First-principles data

## Au (111)/B-terminated aluminium diboride-structured HfB2 (0001) interface
r²SCAN+rVV10 results
work of separation W_sep: 2.73 J m-2
interfacial work of adhesion (bounded above by 2γ of the metal): 2.45 J m-2
contact angle (CA): 0 °
interfacial spacing d: 2.15 Å

## Sr2HgGe (Fm-3m), neutral argon in an interstitial position (Ar_i), pure-element reservoirs, 32-atom supercell
r²SCAN+D3(BJ)-ATM results
remark: doubtful
ΔEf: 3.94 eV

## CsCd2BO3Cl2 (R32)
LDA+U results
direction-averaged optical dielectric constant: 2.596
n∞ (orientational average): 1.611
ne − no: -0.006

## CaHg3STe3 (Amm2)
PET-OMat-S (machine-learned potential) results
atomic volume: 36.4 Å³ per atom

## CuInBr4 (I-4)
HSE06 results
bulk modulus: 4 GPa

## Hf2NiP (001) (P21/m), outermost layer Hf, subsurface P
r2SCAN results
perpendicular relaxation of the outermost hafnium atoms away from the slab's central plane: -0.38 Å

## HfAu4In (C2/m)
r2SCAN results
minimum Au–Au interatomic distance: 2.86 Å
shortest Hf–Au bond length: 2.86 Å
shortest Au–In bond length: 2.89 Å

## BaNiGe (C2/m)
r2SCAN results
color coordinate L*: 69
a* coordinate in CIELAB color space: 5
b* coordinate in CIELAB colour space: 3
colour coordinate C* (CIELAB): 6

## Sr3Co2O5Cl2 (Imm2)
r²SCAN+U results
rms vibrational amplitude of strontium along a single axis at T = 298 K: 0.092 Å
rms vibrational amplitude of cobalt along a single axis at T = 298 K: 0.078 Å
rms vibrational amplitude of oxygen along a single axis at T = 298 K: 0.099 Å
rms vibrational amplitude of chlorine along a single axis at T = 298 K: 0.104 Å

## Sb2Te3 on MoTe2
r²SCAN+rVV10 with HSE06 band edges results
CBO (top layer relative to the bottom layer): -0.718 eV

## Ti3.75Zr1.25Ge3 (P63/mcm), disordered solid solution
r2SCAN results
ΔHf: -0.75 eV per atom

## Sc2CoRh (P4/mmm)
r²SCAN + spin-orbit coupling results
mL(Co) with spins along the c direction: 0.043 μ_B
mL(Co) with spins along the a direction: 0.040 μ_B